DFT results

Sr8Au2Sn [C2/m]; DFT (r2SCAN); electronic density of states N(EF) with SO coupling 0.49 per eV per atom
BaHf(PO4)2 [C2/m], neutral P vacancy, P-rich; DFT (r2SCAN); unrelaxed defect formation energy 17.32 eV; change in net magnetic moment 1 μB
trigonal ScYCTe [P-3m1, no. 164]; PET-MAD-S 1.6 (machine-learned potential); Hill shear modulus 69.81 GPa; VRH Young's modulus 166.3 GPa; C11 175.2 GPa; C12 40.21 GPa; C13 47.33 GPa; C33 188.0 GPa
tetragonal SnAuMg2 [P4/mmm, no. 123]; hybrid DFT (HSE06); mean carrier speed at the Fermi energy 10.64 10⁵ m/s